{"compound": "cubic Na", "space_group": "#229", "system": "biaxially strained by +1% in the (110) plane", "measured": "unstrained Na (Im-3m): electron–phonon coupling constant 0.16 (empirical, from tunnelling, Tc and specific heat)", "method": "PBEsol", "λep": 0.188, "electronic mean free path at room temperature [nm]": 37.53}
{"compound": "tetragonal TaRuGe", "space_group": "#129", "method": "PET-MAD-S 1.6 (machine-learned potential)", "enthalpy of formation [eV/atom]": -0.34}
{"compound": "orthorhombic CsZnAsO₄", "space_group": "#33", "method": "HSE06", "theoretical direct gap Eg^dir [eV]": 5.22}
{"compound": "trigonal LiMn₂Sb₂", "space_group": "#164", "method": "r2SCAN", "volumetric mass density [g cm⁻³]": 5.01, "cohesive energy (E_coh) [eV/atom]": 2.90, "electronic DOS g(EF) [per eV per atom]": 0.40}